{"compound": "PbGaIO6", "space_group": "P312, No. 149", "method": "r²SCAN", "energy above hull [meV/atom]": 0.0, "cohesive energy [eV/atom]": 3.74, "density [g/cm³]": 6.64, "formation energy with spin-orbit coupling [eV/atom]": -1.028}
{"compound": "Cd4SeS3", "space_group": "Pmn21", "method": "r²SCAN+rVV10", "energy above hull [meV/atom]": 2, "cohesive energy [eV/atom]": 2.93, "density [g/cm³]": 5.02}
{"compound": "RbHgCl3", "space_group": "C2/m, No. 12", "method": "r²SCAN+rVV10", "energy above hull [meV/atom]": 43, "cohesive energy [eV/atom]": 2.53, "density [g/cm³]": 4.29, "formation energy with spin-orbit coupling [eV/atom]": -1.428}
{"compound": "K2VPN4", "space_group": "I-4, No. 82", "method": "r²SCAN", "energy above hull [meV/atom]": 0.0, "cohesive energy [eV/atom]": 4.49, "density [g/cm³]": 3.10}
{"compound": "Sr3PaV2O9", "space_group": "P1, No. 1", "method": "r²SCAN+U", "energy above hull [meV/atom]": 25, "density [g/cm³]": 6.22, "formation energy with spin-orbit coupling [eV/atom]": -3.222}
{"compound": "K2Co3S4", "space_group": "Fmmm, No. 69", "method": "r²SCAN", "energy above hull [meV/atom]": 28, "cohesive energy [eV/atom]": 3.89, "density [g/cm³]": 3.45}
{"compound": "MnPtSbO6", "space_group": "Pc, No. 7", "method": "r²SCAN+U", "energy above hull [meV/atom]": 16, "density [g/cm³]": 7.85, "formation energy with spin-orbit coupling [eV/atom]": -1.452}
{"compound": "C17H8Fe2O5", "space_group": "P-1", "method": "r²SCAN+rVV10", "energy above hull [meV/atom]": 314, "cohesive energy [eV/atom]": 5.63, "density [g/cm³]": 1.93}
{"compound": "Cs2Nd2US6", "space_group": "C2/m", "method": "r²SCAN+rVV10", "remark": "4f levels left out", "energy above hull [meV/atom]": 18, "density [g/cm³]": 4.52, "net moment without 4f moments [μB per formula unit]": 0.00}
{"compound": "SnRuIrO6", "space_group": "P42nm, No. 102", "method": "r²SCAN", "energy above hull [meV/atom]": 66, "cohesive energy [eV/atom]": 5.03, "density [g/cm³]": 8.42, "formation energy with spin-orbit coupling [eV/atom]": -1.290}
{"compound": "CrTiF6", "space_group": "I4/mmm, No. 139", "method": "r²SCAN+U", "energy above hull [meV/atom]": 78, "density [g/cm³]": 2.86}
{"compound": "Na3La2US6", "space_group": "C2/m, No. 12", "method": "r²SCAN", "energy above hull [meV/atom]": 5, "cohesive energy [eV/atom]": 4.86, "density [g/cm³]": 4.28, "formation energy with spin-orbit coupling [eV/atom]": -1.994}
{"compound": "Al10Si2O19", "space_group": "Pm, No. 6", "method": "r²SCAN", "energy above hull [meV/atom]": 88, "cohesive energy [eV/atom]": 6.37, "density [g/cm³]": 3.03, "lab value": "Al5SiO9.5 (alloy, mullite, Pbam): density = 3.1 g/cm³ (single crystal, 298 K)"}
{"compound": "Ca2GaAlO5", "space_group": "Ima2", "method": "r²SCAN", "energy above hull [meV/atom]": 0.0, "cohesive energy [eV/atom]": 5.73, "density [g/cm³]": 4.11}
{"compound": "AgPt2S4", "space_group": "P2/m, No. 10", "method": "r²SCAN", "energy above hull [meV/atom]": 0.0, "cohesive energy [eV/atom]": 4.12, "density [g/cm³]": 7.63, "formation energy with spin-orbit coupling [eV/atom]": -0.397}
{"compound": "Sr4HfP4", "space_group": "P-43n", "method": "r²SCAN+rVV10", "energy above hull [meV/atom]": 0.0, "cohesive energy [eV/atom]": 4.52, "density [g/cm³]": 4.19, "formation energy with spin-orbit coupling [eV/atom]": -1.334}
{"compound": "Cs2SnBr2Cl2", "space_group": "I4/mmm, No. 139", "method": "r²SCAN+rVV10", "energy above hull [meV/atom]": 7, "cohesive energy [eV/atom]": 3.24, "density [g/cm³]": 3.77, "formation energy with spin-orbit coupling [eV/atom]": -1.720}
{"compound": "AgPbPuO5", "space_group": "C2/c, No. 15", "method": "r²SCAN", "energy above hull [meV/atom]": 67, "cohesive energy [eV/atom]": 4.57, "density [g/cm³]": 7.88, "formation energy with spin-orbit coupling [eV/atom]": -1.700}
{"compound": "C4H10Bi", "space_group": "P21/c, No. 14", "method": "r²SCAN+rVV10", "energy above hull [meV/atom]": 133, "cohesive energy [eV/atom]": 3.86, "density [g/cm³]": 3.09, "formation energy with spin-orbit coupling [eV/atom]": -0.073}
{"compound": "CaPu2Cl8", "space_group": "C2/m, No. 12", "method": "r²SCAN+rVV10", "energy above hull [meV/atom]": 46, "cohesive energy [eV/atom]": 4.38, "density [g/cm³]": 4.69, "formation energy with spin-orbit coupling [eV/atom]": -2.532}
{"compound": "HAsTeO5", "space_group": "P21/c, No. 14", "method": "r²SCAN+rVV10", "energy above hull [meV/atom]": 0.0, "cohesive energy [eV/atom]": 3.96, "density [g/cm³]": 4.65, "formation energy with spin-orbit coupling [eV/atom]": -1.185}
{"compound": "PrOI", "space_group": "P4/nmm, No. 129", "method": "r²SCAN+rVV10", "remark": "4f levels left out", "energy above hull [meV/atom]": 0.0, "density [g/cm³]": 6.07, "formation energy with spin-orbit coupling [eV/atom]": -2.945}
{"compound": "C12H20CuN10O6", "space_group": "P-1, No. 2", "method": "r²SCAN+rVV10", "energy above hull [meV/atom]": 328, "cohesive energy [eV/atom]": 4.44, "density [g/cm³]": 1.81}
{"compound": "C14H16F2N2O3", "space_group": "P-1, No. 2", "method": "r²SCAN+rVV10", "energy above hull [meV/atom]": 259, "cohesive energy [eV/atom]": 4.80, "density [g/cm³]": 1.52}